PET-OMat-S (machine-learned potential) predicts that Cs1 P1 Zn1 (space group P6_3/mmc, no. 194) has a volume of the conventional unit cell (Z = 2) of 175.1 Å³. DFT-r2SCAN predicts that S16 Ti15 (space group Cm, no. 8) has a volume of the conventional unit cell of 952.3 Å³, a number of atoms in the cell of 62 and a volume per atom of 15.36 Å³. DFT-PBEsol gives Cu5 Mg1 S3 Te3 (space group P3m1, no. 156) a unit cell volume of 251.2 Å³ and a number of formula units Z of 1. DFT-PBE gives O2 Sn1 Zn1 (space group C2/m, no. 12) a cell volume of 222.3 Å³ and a number of formula units Z of 4. DFT-PBEsol gives ilmenite-type LiNbO3 (space group R-3) a unit cell volume (hexagonal axes) of 331.3 Å³ and a number of atoms in the cell of 30. DFT-r2SCAN predicts that Mg1 S5 Zn4 (space group Pmn2_1, no. 31) has a unit-cell volume of 773.2 Å³, a number of formula units Z of 4 and a volume per atom of 19.33 Å³. DFT-PBEsol predicts that SiGe7 (space group P-43m) has a cell volume of 181.7 Å³, a number of atoms in the cell of 8 and a volume per atom of 22.71 Å³. r2SCAN+rVV10 predicts that rock-salt TiN (space group Fm-3m) has a volume of the unit cell (Z = 4) of 75.44 Å³ and a volume per atom of 9.430 Å³. DFT-PBEsol predicts that Ge4 Ni3 Pd1 (space group Pm, no. 6) has a cell volume (8 atoms) of 110.4 Å³. SevenNet-l3i5 (machine-learned potential) gives BiAuO3 (space group Ama2) a unit cell volume (20 atoms) of 309.6 Å³. MACE-MPA-0 (machine-learned potential) gives ScNbGe2 (space group Pmn21) a unit cell volume of 141.9 Å³, a number of atoms in the cell of 8 and a volume per atom of 17.74 Å³. r2SCANh gives Gd1 H2 N1 O5 (space group P2_1, no. 4) a cell volume V (Z = 2) of 180.4 Å³. BLYP gives ordered Sn0.5Ge0.5 (space group P6_3mc, no. 186) a unit cell volume of 129.1 Å³ and a number of atoms in the cell of 4. DFT-r2SCAN predicts that As4 Ge1 Hg2 Sn1 (space group I-4, no. 82) has a unit cell volume (16 atoms) of 431.7 Å³. DFT-PBEsol gives Si3 Sn1 (space group P-4m2, no. 115) a volume of the conventional unit cell of 92.94 Å³ and a number of formula units Z of 1. DFT-r2SCAN predicts that Hf2 O6 Pd1 (space group P-31c, no. 163) has a unit cell volume (18 atoms) of 211.9 Å³. DFT-r2SCAN predicts that Ag1 Au1 Sc1 Y1 (space group F-43m, no. 216) has a unit-cell volume (Z = 4) of 344.3 Å³. DFT-PBEsol predicts that Ca1 La4 Mg1 S1 Se5 (space group Pm, no. 6) has a volume of the unit cell (Z = 1) of 305.2 Å³ and a volume per atom of 25.43 Å³. HISS+SOC gives Ir7 Ti1 (space group Fm-3m, no. 225) a unit cell volume (32 atoms) of 445.1 Å³ and a volume per atom of 13.91 Å³. optB86b-vdW predicts that ordered Hf0.5Ti0.5B2 (space group Immm, no. 71) has a unit cell volume of 111.1 Å³, a number of atoms in the cell of 12 and a volume per atom of 9.258 Å³. DFT-PBEsol predicts that Lu3NbO7 (space group Cmcm) has a volume of the conventional unit cell (44 atoms) of 543.6 Å³. DFT-r2SCAN predicts that Ac1 F1 N1 (space group C2/m, no. 12) has a conventional cell volume (12 atoms) of 202.0 Å³. DFT-r2SCAN predicts that Zn4S2SeTe (space group R3m) has a unit cell volume (hexagonal axes) of 446.5 Å³ and a number of formula units Z of 3. DFT-HSE06 gives Au1 C1 Mn1 Sc2 (space group P4/mmm, no. 123) (remark: not the ground state) a volume of the unit cell of 82.32 Å³, a number of atoms in the cell of 5 and a volume per atom of 16.46 Å³. BKS (force field) predicts that O2 Si1 (space group C2/c, no. 15) (remark: doubtful: it relaxed to a cell whose proportions differ from the given one's by over 8%) has a unit cell volume (Z = 8) of 317.2 Å³ and a volume per atom of 13.22 Å³. DFT (LDA) gives CrS2 (space group I-42d) a conventional cell volume of 229.5 Å³, a number of formula units Z of 4 and a volume per atom of 19.13 Å³. HSE03 gives FeB-type ZrGe a cell volume V (8 atoms) of 149.3 Å³ and a volume per atom of 18.66 Å³. DFT-r2SCAN predicts that Ba3RuP3 (space group P-1) has a volume of the unit cell (Z = 2) of 416.2 Å³. PW91 predicts that Al1 Bi1 Pd4 Y4 (space group P4/m, no. 83) has a cell volume (10 atoms) of 223.2 Å³. DFT-HSE06 gives Be1 O5 Sm2 Sr1 (space group C222_1, no. 20) a unit cell volume of 883.4 Å³ and a number of atoms in the cell of 72. r2SCAN+rVV10 predicts that Fe1 Ir3 (space group P2/m, no. 10) has a volume of the unit cell of 54.85 Å³ and a number of atoms in the cell of 4. DFT-PBEsol gives WC-type HfS (space group P-6m2, no. 187) a unit cell volume of 33.27 Å³, a number of atoms in the cell of 2 and a volume per atom of 16.64 Å³.